crystal & symmetry & theory & Voigt–Reuss–Hill shear modulus [GPa] & E$_{VRH}$ [GPa] & Hill-averaged Poisson ratio & polycrystalline longitudinal sound velocity [km/s] & polycrystalline shear wave velocity [km/s] & Debye temperature from elastic wave velocities [K] \\
\hline
Ba2 O4 Pt1 & Cmmm & MACE-MPA-0 (machine-learned potential) & 32.90 & 86.21 & 0.310 & 4.362 & 2.288 & 280.0 \\